Simulation summary

* Mo₂FeB₂ (molybdenum iron boride) [P4/mbm, no. 127], double counting: fixed, kelvin: 600: PBEsol+DMFT at 600 K with a fixed double counting, paramagnetic theoretical paramagnetic-phase band gap from dynamical mean-field theory 0.0 eV, long-lived local magnetic moment (DMFT) 1.60 μ_B, DMFT instantaneous local magnetic moment 2.22 μ_B
* ZrCoRh₂ [Cmcm, no. 63], double counting: fixed, bands: r2scan, kelvin: 600: r2SCAN+DMFT at 600 K with a fixed double counting, paramagnetic theoretical paramagnetic-phase band gap from dynamical mean-field theory 0.0 eV, largest long-time local moment (z component, paramagnetic DMFT) 0.79 μ_B, maximum DMFT instantaneous local moment √⟨m_z²⟩ 1.60 μ_B
* Heusler Fe₂TiAl: r2SCAN+DMFT at 600 K with a fixed double counting, paramagnetic theoretical paramagnetic-phase band gap from dynamical mean-field theory 0.0 eV, mass renormalisation factor within DMFT 1.44, Sommerfeld coefficient γ per formula unit from DMFT 16.1 mJ/(mol K²), maximum DMFT instantaneous local moment √⟨m_z²⟩ 1.67 μ_B, long-lived local magnetic moment (DMFT) 0.35 μ_B
* Ti₂Mn₃Si [P6₃/mmc, no. 194], double counting: fixed, bands: pbesol, kelvin: 600: PBEsol+DMFT at 600 K with a fixed double counting, paramagnetic theoretical paramagnetic-phase band gap from dynamical mean-field theory 0.0 eV, mass renormalisation factor within DMFT 1.51, Sommerfeld coefficient γ per formula unit from DMFT 20.1 mJ/(mol K²), largest long-time local moment (z component, paramagnetic DMFT) 0.51 μ_B, maximum DMFT instantaneous local moment √⟨m_z²⟩ 2.01 μ_B
* WMn₅Al₆Si₆ [P4mm, no. 99], double counting: fixed, bands: pbesol, kelvin: 600: PBEsol+DMFT at 600 K with a fixed double counting, paramagnetic theoretical paramagnetic-phase band gap from dynamical mean-field theory 0.0 eV, mass renormalisation factor within DMFT 1.11, Sommerfeld coefficient γ per formula unit from DMFT 5.8 mJ/(mol K²), largest long-time local moment (z component, paramagnetic DMFT) 0.12 μ_B, maximum DMFT instantaneous local moment √⟨m_z²⟩ 1.76 μ_B